Computed values

formula & symmetry & functional & result \\
\hline
calcite-type cadmium carbonate & - & PBE+D3(BJ) & unit-cell volume (hexagonal axes, Z = 6) 350.6 Å³ \\
Ta2O5 & Cmmm & SevenNet-0 (machine-learned potential) & unit-cell volume (Z = 2) 198.0 Å³; volume per atom 14.15 Å³ \\
CrAs₃O₆ & No. 39 & r²SCAN+U & unit-cell volume (40 atoms) 571.2 Å³ \\
TaNbCo2Al4 & P-4m2 & GGA-PBEsol & unit-cell volume 114.9 Å³; number of formula units Z 1; volume per atom 14.36 Å³ \\
Co₄Ti₄Ge₇ & No. 139 & GGA-PBEsol & unit-cell volume (Z = 4) 812.4 Å³; volume per atom 13.54 Å³ \\
Pt2NiAl & I4/mmm & r²SCAN & unit-cell volume (8 atoms) 109.0 Å³ \\
Pd₃Sc₂Mg & No. 123 & vdW-DF2 & unit-cell volume (Z = 1) 111.9 Å³; volume per atom 18.65 Å³ \\
Au₂LaGe₂ & No. 139 & MACE-MPA-0 (machine-learned potential) & unit-cell volume 214.5 Å³; number of formula units Z 2 \\
Mo₄W₅Nb & No. 123 & GGA-PBEsol & unit-cell volume (Z = 1) 156.9 Å³ \\
AlGaIn₂As₄ & No. 8 & LDA & unit-cell volume 401.1 Å³; number of formula units Z 2 \\
MgSnCSe & Pmm2 & MACE-MPA-0 (machine-learned potential) & unit-cell volume (4 atoms) 82.33 Å³; volume per atom 20.58 Å³ \\
SiSn & No. 156 & LDA & unit-cell volume 205.9 Å³; number of atoms in the cell 8 \\
lithium metal (Li) & No. 225 & MEAM (force field) & unit-cell volume (4 atoms) 85.02 Å³; volume per atom 21.25 Å³ \\
AlGa₂As₃ & No. 119 & GGA-PBEsol & unit-cell volume (Z = 2) 273.3 Å³; volume per atom 22.77 Å³ \\
In₂BaO₄ & No. 227 & r²SCAN & unit-cell volume 899.9 Å³; number of formula units Z 8 \\
copper(I) hexafluoroarsenate (CuAsF₆) & No. 148 & r²SCAN & unit-cell volume (hexagonal axes, 24 atoms) 311.3 Å³; volume per atom 12.97 Å³ \\
GaCdCuS₃ & No. 9 & r²SCAN+rVV10 & unit-cell volume (24 atoms) 489.4 Å³ \\
thallium tin triiodide (TlSnI₃) & No. 63 & HSE06 & unit-cell volume 834.4 Å³; number of atoms in the cell 20 \\
HgBaTl₂I₆ & No. 11 & r²SCAN+rVV10 & unit-cell volume 798.8 Å³; number of atoms in the cell 20; volume per atom 39.94 Å³ \\
CSi₇ & No. 25 & r²SCAN & unit-cell volume (8 atoms) 138.2 Å³; volume per atom 17.27 Å³ \\
Au₄Mo & No. 12 & MACE-MPA-0 (machine-learned potential) & unit-cell volume 173.9 Å³; number of atoms in the cell 10; volume per atom 17.39 Å³ \\
cubic perovskite cesium calcium fluoride & - & GGA-PBE & unit-cell volume (Z = 1) 96.30 Å³ \\
Mo₁₃Nb₃ & No. 221 & r²SCAN & unit-cell volume 256.0 Å³; number of formula units Z 1 \\
AgLiO & No. 139 & SevenNet-0 (machine-learned potential) & unit-cell volume (24 atoms) 333.7 Å³ \\
orthorhombic cobalt ditelluride & No. 58 & r²SCAN & unit-cell volume 134.2 Å³; number of formula units Z 2 \\
Mg₂CdRbCsO₄ & No. 8 & r²SCAN & unit-cell volume (Z = 2) 305.8 Å³ \\
Li4CrVO6 & C2 & r²SCAN+U & unit-cell volume 197.5 Å³; number of formula units Z 2 \\
Ba₃BN₃ & No. 176 & r²SCAN & unit-cell volume (14 atoms) 302.7 Å³; volume per atom 21.62 Å³ \\
NbHfCN & P4/mmm & AM05 & unit-cell volume (4 atoms) 44.60 Å³ \\
Th₂Se₅ & No. 60 & MS2 & unit-cell volume 672.6 Å³; number of atoms in the cell 28 \\
Ti₄GeC₂Se & No. 187 & GGA-PBEsol & unit-cell volume 104.5 Å³; number of formula units Z 1 \\
cubic zirconium(IV) nitride & - & Hartree-Fock & unit-cell volume 328.7 Å³; number of formula units Z 4 \\